First-principles data

- BaPd2Cu3 (P6/mmm): DFT-r2SCAN real part of the dielectric constant at a wavelength of 633 nm -3.1, imaginary permittivity ε″ at 633 nm 14
- tetragonal AlCu₄Ga₃Sc₂ (No. 115): DFT-r2SCAN real part of the dielectric constant at a wavelength of 633 nm -4.1, imaginary permittivity ε″ at 633 nm 11